DFT results

compound, space group, functional, remark, result
NaAuF₂, R3̄m, DFT (PBEsol), -, "conventional cell volume (hexagonal axes, Z = 3) 178.4 Å³; volume per atom 14.87 Å³"
PbSn4Te5, R-3m, DFT (LDA), -, conventional cell volume (hexagonal axes) 921.6 Å³; number of formula units Z 3; volume per atom 30.72 Å³
RbCdSbBr₃Cl₃, P1, optPBE-vdW, doubtful: it relaxed to a cell whose proportions differ from the given one's by over 8%, conventional cell volume 308.0 Å³; number of atoms in the cell 9; volume per atom 34.22 Å³
Sn₅HgSe₆, C2/m, DFT (r2SCAN), -, conventional cell volume (24 atoms) 639.0 Å³; volume per atom 26.63 Å³
Ru₂Al₃, I4/mmm, DFT (LDA), -, conventional cell volume 131.9 Å³; number of formula units Z 2
NbSn₂PtS₈, P2/m, r2SCAN+D3(BJ), -, conventional cell volume 259.4 Å³; number of atoms in the cell 12
TiMoSi, F4̄3m, LAK, -, conventional cell volume (Z = 4) 219.8 Å³
PbCu₁₆Be₇Ge₇SiSe₃₂, P4̄2m, DFT (PBEsol), -, conventional cell volume 1307 Å³; number of atoms in the cell 64; volume per atom 20.42 Å³